Simulation summary

With DFT-r2SCAN, we obtain for LuOsIrB2 (C2/c) a unit cell volume (20 atoms) of 285.6 Å³ and a volume per atom of 14.28 Å³. Calculations on PdAuGa2 (P4/mmm) with r²SCAN+SOC yield a volume of the conventional unit cell of 62.47 Å³ and a number of atoms in the cell of 4. Calculations on PtCu2Zn3 (P-3m1) with DFT-r2SCAN yield a cell volume V of 157.7 Å³ and a number of atoms in the cell of 12. With r²SCAN+rVV10, we obtain for Sn2PO4 (C2) a unit cell volume of 251.2 Å³ and a number of atoms in the cell of 14. Calculations on Dy2CoGa8 (P4/mmm) with DFT-PBE yield a cell volume of 200.0 Å³ and a number of atoms in the cell of 11. With DFT-HSE06, we obtain for Na2MgSiS4 (I-42m) a volume of the conventional unit cell of 324.9 Å³ and a number of formula units Z of 2. With DFT-r2SCAN, we obtain for hexagonal niobium disilicide a conventional cell volume (Z = 3) of 131.0 Å³. Calculations on Y2Sc2O (P4/mmm) with DFT-r2SCAN yield a unit cell volume of 109.8 Å³ and a number of atoms in the cell of 5.